{"formula": "Ni2B", "sg": "Fm-3m", "xc": "r2SCAN", "cell volume [Å³]": 111.7, "number of atoms in the cell": 12}
{"formula": "ScZrS", "sg": "P4/nmm", "xc": "r2SCAN", "volume of the unit cell (6 atoms) [Å³]": 121.6, "volume per atom [Å³]": 20.26}
{"formula": "Na2AgPb", "sg": "Cmcm", "xc": "r2SCAN", "unit-cell volume [Å³]": 421.3, "number of atoms in the cell": 16, "volume per atom [Å³]": 26.33}
{"formula": "ZrCoBi", "sg": "F-43m", "xc": "PBE", "unit cell volume [Å³]": 241.0, "number of formula units Z": 4, "volume per atom [Å³]": 20.09}
{"formula": "La3Al2Ga2", "sg": "Immm", "xc": "PET-MAD-S 1.6 (machine-learned potential)", "cell volume (14 atoms) [Å³]": 372.3}
{"formula": "SrHfSb2S2", "sg": "P4mm", "xc": "r2SCAN", "cell volume V (6 atoms) [Å³]": 146.3}
{"formula": "CaP3", "sg": "C2/m", "xc": "AM05", "conventional cell volume (Z = 4) [Å³]": 318.8}
{"formula": "Rb2CeMnO4", "sg": "P2/m", "xc": "r²SCAN+U", "cell volume [Å³]": 132.8, "number of atoms in the cell": 8, "volume per atom [Å³]": 16.60}
{"formula": "NbRh3", "sg": "Pm-3m", "xc": "r2SCAN", "cell volume V [Å³]": 57.80, "number of atoms in the cell": 4}
{"formula": "CaTiF6", "sg": "Fm-3m", "xc": "PET-MAD-S 1.6 (machine-learned potential)", "cell volume V (32 atoms) [Å³]": 559.2, "volume per atom [Å³]": 17.48}
{"formula": "MoAl2", "sg": "I4/mmm", "xc": "MS-B86bl", "conventional cell volume (6 atoms) [Å³]": 92.19}
{"formula": "NbMo2Cu", "sg": "P4/mmm", "xc": "MACE-MPA-0 (machine-learned potential)", "unit-cell volume (Z = 1) [Å³]": 61.17}
{"formula": "CuAlGeTe4", "sg": "I-4", "xc": "r²SCAN+rVV10", "volume of the conventional unit cell (14 atoms) [Å³]": 407.3}
{"formula": "V2CuSi", "sg": "Ama2", "xc": "r2SCAN", "unit cell volume [Å³]": 202.4, "number of atoms in the cell": 16}
{"formula": "B4PSb3", "sg": "Amm2", "xc": "PBE", "volume of the unit cell [Å³]": 266.2, "number of atoms in the cell": 16, "volume per atom [Å³]": 16.64}
{"formula": "GaAlN2", "sg": "Cm", "xc": "LDA", "unit cell volume [Å³]": 256.6, "number of formula units Z": 6}
{"formula": "InGa5As6", "sg": "P3m1", "xc": "PBEsol", "volume of the unit cell [Å³]": 282.7, "number of atoms in the cell": 12}
{"formula": "TaWTiRu", "sg": "F-43m", "xc": "PBEsol", "cell volume [Å³]": 244.4, "number of formula units Z": 4}
{"formula": "BaHfTe2", "sg": "Cmcm", "xc": "r2SCAN", "conventional cell volume (32 atoms) [Å³]": 1201, "volume per atom [Å³]": 37.53}
{"formula": "Cs2Li3AlO4", "sg": "Ibam", "xc": "r2SCAN", "conventional cell volume [Å³]": 583.2, "number of atoms in the cell": 40, "volume per atom [Å³]": 14.58}
{"formula": "Ni3Zn3Si", "sg": "R-3m", "xc": "r2SCAN", "unit cell volume (hexagonal axes, 21 atoms) [Å³]": 264.1, "volume per atom [Å³]": 12.57}
{"formula": "Ba2Ni3", "sg": "P-3m1", "xc": "PET-OMat-S (machine-learned potential)", "conventional cell volume [Å³]": 138.9, "number of atoms in the cell": 5}
{"formula": "beta-BaZn2P2", "xc": "r2SCAN", "volume of the unit cell (10 atoms) [Å³]": 212.7}
{"formula": "Hf4AlB2Te", "sg": "P-6m2", "xc": "AM05", "cell volume V (8 atoms) [Å³]": 142.2}
{"formula": "KRuSe2", "sg": "R3m", "xc": "PET-OMat-S (machine-learned potential)", "cell volume V (hexagonal axes, 12 atoms) [Å³]": 283.9, "volume per atom [Å³]": 23.66}
{"formula": "GeSi8C3", "sg": "Cm", "xc": "rev-vdW-DF2", "volume of the conventional unit cell [Å³]": 389.0, "number of formula units Z": 2}
{"formula": "YAgO2", "sg": "P6_3/mmc", "xc": "MACE-MPA-0 (machine-learned potential)", "volume of the conventional unit cell [Å³]": 137.5, "number of formula units Z": 2}
{"formula": "SrGeSe2", "sg": "Cm", "xc": "PBEsol", "unit cell volume [Å³]": 217.9, "number of formula units Z": 2, "volume per atom [Å³]": 27.24}
{"formula": "CsBa3Ca12Nb16O48", "sg": "Fm-3", "xc": "r2SCAN", "volume of the unit cell [Å³]": 4054, "number of atoms in the cell": 320}
{"formula": "K2SnCSiO7", "sg": "P21/m", "xc": "SevenNet-0 (machine-learned potential)", "unit cell volume (Z = 2) [Å³]": 388.9}
{"formula": "YbAl2", "sg": "Fd-3m", "xc": "PBEsol", "unit cell volume [Å³]": 472.1, "number of formula units Z": 8}
{"formula": "KLaTe4", "sg": "P4/nbm", "xc": "r²SCAN+rVV10", "unit cell volume [Å³]": 426.7, "number of formula units Z": 2}